Calculated properties

r²SCAN gives SrAgO2 [P4/mmm] a lowest optical phonon frequency at Γ (imaginary shown as negative) of 98.84 1/cm, a mean linear thermal expansivity at 300 K of 15.18 ×10⁻⁶ K⁻¹, a linear thermal expansion coefficient perpendicular to the c axis at 300 K of 9.107 ×10⁻⁶ K⁻¹, a c-axis coefficient of thermal expansion (CTE) at 300 K of 27.32 ×10⁻⁶ K⁻¹, a Grüneisen parameter at 300 K of 1.758 and a C_p at 300 K of 91.36 J/(mol K).
r²SCAN predicts that GaPS2Se2 [P1] has a lowest optical phonon frequency at Γ (imaginary shown as negative) of 73.70 1/cm, a mean linear thermal expansivity at 300 K of 12.44 ×10⁻⁶ K⁻¹, a Grüneisen parameter at 300 K of 0.582, a C_p at 300 K of 133.02 J/(mol K) and a S at 298.15 K of 184.44 J/(mol K).
r²SCAN predicts that Ti3N4 [C2/m] has a lowest optical phonon frequency at Γ (imaginary shown as negative) of 118.0 1/cm, a mean linear thermal expansivity at 300 K of 9.749 ×10⁻⁶ K⁻¹, a Grüneisen parameter at 300 K of 2.365, a C_p at 300 K of 127.05 J/(mol K) and a S at 298.15 K of 106.82 J/(mol K).
GGA-PBEsol predicts that CuNiP [F-43m] has a lowest optical phonon frequency at Γ (imaginary shown as negative) of 198.8 1/cm, a mean linear thermal expansivity at 300 K of 11.53 ×10⁻⁶ K⁻¹, a Grüneisen parameter at 300 K of 1.940, a C_p at 300 K of 70.29 J/(mol K) and a S at 298.15 K of 86.01 J/(mol K).